First-principles data

orthorhombic Ge2SiC (Pmm2), -1.5% biaxial strain in the (001) plane; DFT (r2SCAN) (remark: doubtful: the k-mesh, or the interpolation on it, may be too coarse); distance from Si to its farthest first-shell neighbor: 1.888 Å; out-of-plane strain ε⊥ for the (001) orientation: 1.073 %
orthorhombic Ge2Si2C (Imm2), -3.6% biaxial strain in the (100) plane; DFT (r2SCAN); distance from Si to its farthest first-shell neighbor: 2.314 Å; out-of-plane strain ε⊥ for the (100) orientation: 2.417 %